Formula	Symmetry	Functional	Sommerfeld coefficient γ in r2SCAN, with any correction for spin-orbit coupling [mJ/(mol K²)]
Zr3NiC	Cmcm	r²SCAN with the coupling to phonons	8.53
MnP-type MoAs	Pnma, orthorhombic	r²SCAN with the coupling to phonons	3.72